At the r2SCAN+U level, Na2MnCr2O6 (Cmcm) shows a volume of the conventional unit cell (44 atoms) of 481.4 Å³.

At the PET-OMat-S (machine-learned potential) level, W2V2CN3 (Cmmm) shows a volume of the conventional unit cell of 155.9 Å³ and a number of atoms in the cell of 16.

At the PET-MAD-S 1.6 (machine-learned potential) level, Mg2Cd3Se2Te3 (Cm) shows a volume of the conventional unit cell (20 atoms) of 631.1 Å³.

According to r²SCAN, LaH2F (P6/mmm) has a volume of the conventional unit cell (4 atoms) of 70.43 Å³.

According to PET-MAD-S 1.6 (machine-learned potential), HfAgAu3 (Amm2) has a volume of the conventional unit cell (20 atoms) of 365.8 Å³.

According to r²SCAN, Ni3AgN (Pm-3m) has a volume of the conventional unit cell of 54.55 Å³ and a number of atoms in the cell of 5.

At the r²SCAN level, Y3RhC4 (Immm) shows a volume of the conventional unit cell of 223.0 Å³ and a number of atoms in the cell of 16.

At the r2SCAN+rVV10 level, Al3SbAs2 (Imm2) shows a volume of the conventional unit cell (12 atoms) of 296.8 Å³ and a volume per atom of 24.73 Å³.

At the PET-OMat-S (machine-learned potential) level, TiTaWAl9 (Fmm2) shows a volume of the conventional unit cell (48 atoms) of 748.6 Å³.

According to GFN1-xTB (tight binding), NiCo3Si8 (Cmmm) has a volume of the conventional unit cell of 333.3 Å³, a number of atoms in the cell of 24 and a volume per atom of 13.89 Å³.

At the PBEsol level, Ta6GaPb (Pm-3) shows a volume of the conventional unit cell of 142.9 Å³, a number of formula units Z of 1 and a volume per atom of 17.86 Å³.

At the r²SCAN level, MgBeGe2P4 (I-4) shows a volume of the conventional unit cell of 315.1 Å³, a number of formula units Z of 2 and a volume per atom of 19.69 Å³.

At the r2SCAN+SOC level, U3Si (I4/mmm) shows a volume of the conventional unit cell (16 atoms) of 305.2 Å³ and a volume per atom of 19.07 Å³.

At the r²SCAN level, BaZnPtTe3 (P4/nmm) shows a volume of the conventional unit cell (12 atoms) of 376.7 Å³.

According to RPBE, Cd2BiCl (P-6m2) has a volume of the conventional unit cell (Z = 1) of 141.7 Å³.

At the r²SCAN level, Ba7Zn2Bi (P1) shows a volume of the conventional unit cell (Z = 4) of 1945 Å³ and a volume per atom of 48.63 Å³.

According to r²SCAN, BaLaO2 (R-3m) has a volume of the conventional unit cell (hexagonal axes) of 2132 Å³ and a number of formula units Z of 24.

According to PET-OMAD-S (machine-learned potential), MgAl2S4 (I-4) has a volume of the conventional unit cell (Z = 2) of 302.7 Å³.

According to MACE-MPA-0 (machine-learned potential), SrAl2HfO6 (R3) has a volume of the conventional unit cell (hexagonal axes) of 327.5 Å³ and a number of formula units Z of 3.

At the r²SCAN level, Ni2Si3 (Pnma) shows a volume of the conventional unit cell of 258.2 Å³ and a number of atoms in the cell of 20.

According to r²SCAN, CaTaN2 (P63/mmc) has a volume of the conventional unit cell of 192.2 Å³ and a number of atoms in the cell of 16.

At the HSE06 level, SrCu2ZnO4 (I4mm) shows a volume of the conventional unit cell of 216.0 Å³ and a number of formula units Z of 2.

According to PET-MAD-S 1.6 (machine-learned potential), PbSi3C4 (Pmm2) has a volume of the conventional unit cell (8 atoms) of 96.50 Å³.

According to r²SCAN, ZrCoNiGa (F-43m) has a volume of the conventional unit cell (Z = 4) of 225.3 Å³.

At the rVV10 level, NbF4 (I4/mmm) shows a volume of the conventional unit cell (Z = 2) of 134.1 Å³.

At the SevenNet-l3i5 (machine-learned potential) level, LaAuIn5 (P4/mmm) shows a volume of the conventional unit cell (Z = 1) of 184.1 Å³.

According to vdW-DF-cx, Li4HCl2Br (P2/m) has a volume of the conventional unit cell of 131.5 Å³ and a number of atoms in the cell of 8.

At the PBE0 level, SrSiF6 (R-3m) shows a volume of the conventional unit cell (hexagonal axes) of 285.8 Å³ and a number of formula units Z of 3.

At the PBE+U level, KLiMnO3 (Cmcm) shows a volume of the conventional unit cell of 298.8 Å³ and a number of formula units Z of 4.

At the r²SCAN level, Ti4C3Bi (P63/mmc) shows a volume of the conventional unit cell (Z = 2) of 206.6 Å³ and a volume per atom of 12.91 Å³.

At the r2SCAN+rVV10 level, NaLiBe2F6 (P42/nnm) shows a volume of the conventional unit cell (40 atoms) of 716.4 Å³ and a volume per atom of 17.91 Å³.

According to PET-MAD-S 1.6 (machine-learned potential), CdTiPAs (R3m) has a volume of the conventional unit cell (hexagonal axes, 12 atoms) of 296.7 Å³.